{"compound": "cubic Mo4Ni2C", "space_group": "Fd-3m, no. 227", "method": "DFT (r2SCAN)", "C11 [GPa]": 482, "C12 [GPa]": 193, "C44 [GPa]": 126}
{"compound": "cubic GaTaO4", "space_group": "F-43m, no. 216", "method": "WC", "remark": "doubtful", "hole effective mass (harmonic mean over directions) [m0]": 3.310}